Computed values

Compound; Symmetry; Method; Bulk modulus B0 [GPa]
Nb6Mo5Co; Immm; r²SCAN; 215
K2Zn2PAs; P-6m2; PET-OMat-S (machine-learned potential); 33
ZnIrRuNb; F-43m; r²SCAN; 253
Cs2PtCl4 (cesium tetrachloroplatinate); P4/mmm; r²SCAN+rVV10; 13